First-principles data

Compound & Symmetry & Method & Result \\
\hline
chalcopyrite-type zinc tin antimonide & - & r2SCAN+rVV10 & mean phonon frequency (Zn) 143 cm-1; mean phonon frequency (Sn) 127 cm-1; mean phonon frequency (Sb) 123 cm-1 \\
Cu2CdSnTe3S & Cm & r2SCAN+rVV10 & mean phonon frequency (Cu) 118 cm-1; mean phonon frequency (Cd) 95 cm-1; mean phonon frequency (Sn) 131 cm-1; mean phonon frequency (Te) 113 cm-1; mean phonon frequency (S) 251 cm-1 \\
monoclinic cesium titanium trichloride (CsTiCl$_{3}$) & C2/m & r2SCAN+U+rVV10 & mean phonon frequency (Cs) 52 cm-1; mean phonon frequency (Ti) 205 cm-1; mean phonon frequency (Cl) 162 cm-1 \\
monoclinic Mg$_{2}$HfO$_{4}$ & C2/m & r²SCAN & mean phonon frequency (Mg) 357 cm-1; mean phonon frequency (Hf) 154 cm-1; mean phonon frequency (O) 452 cm-1 \\
CdGeN2 & Pna21 & r²SCAN & mean phonon frequency (Cd) 127 cm-1; mean phonon frequency (Ge) 275 cm-1; mean phonon frequency (N) 561 cm-1 \\
orthorhombic CaNiGe$_{2}$ & Cmcm & r²SCAN & mean phonon frequency (Ca) 170 cm-1; mean phonon frequency (Ni) 183 cm-1; mean phonon frequency (Ge) 156 cm-1 \\
monoclinic KLa$_{2}$NbO$_{6}$ & C2/m & r²SCAN & mean phonon frequency (K) 142 cm-1; mean phonon frequency (La) 139 cm-1; mean phonon frequency (Nb) 272 cm-1; mean phonon frequency (O) 389 cm-1 \\
CsCl-type thallium(I) iodide & - & r2SCAN+rVV10 & mean phonon frequency (Tl) 34 cm-1; mean phonon frequency (I) 57 cm-1 \\
monoclinic Sr$_{2}$CaAl$_{2}$P$_{4}$ & C2/m & r²SCAN & mean phonon frequency (Sr) 102 cm-1; mean phonon frequency (Ca) 191 cm-1; mean phonon frequency (Al) 287 cm-1; mean phonon frequency (P) 245 cm-1 \\
CaZnSi2N4 & I-4 & r²SCAN & mean phonon frequency (Ca) 248 cm-1; mean phonon frequency (Zn) 153 cm-1; mean phonon frequency (Si) 523 cm-1; mean phonon frequency (N) 597 cm-1 \\
hexagonal nickel dioxide (NiO$_{2}$) & P6$_{3}$mc & r2SCAN+U+rVV10 & mean phonon frequency (Ni) 378 cm-1; mean phonon frequency (O) 533 cm-1 \\
triclinic CuCo$_{2}$(PO$_{4}$)$_{2}$ & P$\bar{1}$ & r2SCAN+U & mean phonon frequency (Cu) 209 cm-1; mean phonon frequency (Co) 200 cm-1; mean phonon frequency (P) 636 cm-1; mean phonon frequency (O) 524 cm-1 \\
ScAuSi & P-6m2 & r²SCAN & mean phonon frequency (Sc) 201 cm-1; mean phonon frequency (Au) 98 cm-1; mean phonon frequency (Si) 283 cm-1 \\
Ru2ZrSn & Fm-3m & r²SCAN & mean phonon frequency 176 cm-1; Debye temperature of the mean phonon frequency 338 K; widest phonon gap 0 cm-1; zero point energy 32.8 meV/atom; isochoric specific heat at 298 K 0.227 J/(g K) \\
wadeite-type Rb$_{2}$SnSi$_{3}$O$_{9}$ & - & r²SCAN & mean phonon frequency (Rb) 82 cm-1; mean phonon frequency (Sn) 219 cm-1; mean phonon frequency (Si) 596 cm-1; mean phonon frequency (O) 500 cm-1 \\
Sr3CaO4 & Pm-3m & r²SCAN & mean phonon frequency (Sr) 154 cm-1; mean phonon frequency (Ca) 180 cm-1; mean phonon frequency (O) 302 cm-1 \\
FeRuO4 & P21/c & r2SCAN+U & mean phonon frequency (Fe) 225 cm-1; mean phonon frequency (Ru) 252 cm-1; mean phonon frequency (O) 451 cm-1 \\
Na2SrV4O12 & P4/nbm & r²SCAN & mean phonon frequency (Na) 160 cm-1; mean phonon frequency (Sr) 138 cm-1; mean phonon frequency (V) 403 cm-1; mean phonon frequency (O) 430 cm-1 \\
triclinic SrMgCo(PO$_{4}$)$_{2}$ & P$\bar{1}$ & r2SCAN+U & mean phonon frequency (Sr) 129 cm-1; mean phonon frequency (Mg) 298 cm-1; mean phonon frequency (Co) 208 cm-1; mean phonon frequency (P) 641 cm-1; mean phonon frequency (O) 508 cm-1 \\
La2PdO4 & P4/ncc & r²SCAN & mean phonon frequency (La) 132 cm-1; mean phonon frequency (Pd) 178 cm-1; mean phonon frequency (O) 375 cm-1 \\
trigonal Ca$_{3}$Mg$_{2}$Cu$_{2}$P$_{4}$ & P$\bar{3}$m1 & r²SCAN & mean phonon frequency (Ca) 175 cm-1; mean phonon frequency (Mg) 271 cm-1; mean phonon frequency (Cu) 136 cm-1; mean phonon frequency (P) 250 cm-1 \\
monoclinic BaFe$_{2}$(SeO$_{3}$)$_{4}$ & P2/c & r2SCAN+U & mean phonon frequency (Ba) 84 cm-1; mean phonon frequency (Fe) 242 cm-1; mean phonon frequency (Se) 254 cm-1; mean phonon frequency (O) 425 cm-1 \\
double perovskite Ba$_{2}$ScNbO$_{6}$ & - & r²SCAN & mean phonon frequency (Ba) 105 cm-1; mean phonon frequency (Sc) 280 cm-1; mean phonon frequency (Nb) 252 cm-1; mean phonon frequency (O) 376 cm-1 \\
ThCr2Si2-type BaNi$_{2}$As$_{2}$ & - & r²SCAN & mean phonon frequency (Ba) 81 cm-1; mean phonon frequency (Ni) 156 cm-1; mean phonon frequency (As) 158 cm-1 \\
orthorhombic MnAl$_{2}$AsO$_{8}$ & Cmmm & r2SCAN+U & mean phonon frequency 454 cm-1; Debye temperature of the mean phonon frequency 871 K; widest phonon gap 0 cm-1; zero point energy 84.4 meV/atom; isochoric specific heat at 298 K 0.648 J/(g K) \\
Sr2ScGaSe5 (strontium scandium gallium selenide) & Cmc21, no. 36 & r2SCAN+rVV10 & mean phonon frequency (Sr) 109 cm-1; mean phonon frequency (Sc) 197 cm-1; mean phonon frequency (Ga) 174 cm-1; mean phonon frequency (Se) 137 cm-1 \\
CmTeCl & P4/nmm & r2SCAN+rVV10 & mean phonon frequency 124 cm-1; Debye temperature of the mean phonon frequency 238 K; widest phonon gap 0 cm-1; zero point energy 23.0 meV/atom; isochoric specific heat at 298 K 0.176 J/(g K) \\
CaMnP4O12 & C2/c, no. 15 & r2SCAN+U & mean phonon frequency (Ca) 228 cm-1; mean phonon frequency (Mn) 192 cm-1; mean phonon frequency (P) 640 cm-1; mean phonon frequency (O) 522 cm-1 \\
cubic CeOs$_{4}$P$_{12}$ & Im$\bar{3}$ & r²SCAN & mean phonon frequency (Ce) 87 cm-1; mean phonon frequency (Os) 168 cm-1; mean phonon frequency (P) 345 cm-1 \\
orthorhombic ZrFeSi & Pnma & r²SCAN & mean phonon frequency (Zr) 182 cm-1; mean phonon frequency (Fe) 202 cm-1; mean phonon frequency (Si) 332 cm-1 \\
O3-sodium cobalt oxide & R$\bar{3}$m & r2SCAN+U & mean phonon frequency (Na) 252 cm-1; mean phonon frequency (Co) 346 cm-1; mean phonon frequency (O) 509 cm-1 \\
Sr2YOsO6 & P21/c & r²SCAN & mean phonon frequency (Sr) 125 cm-1; mean phonon frequency (Y) 211 cm-1; mean phonon frequency (Os) 199 cm-1; mean phonon frequency (O) 402 cm-1 \\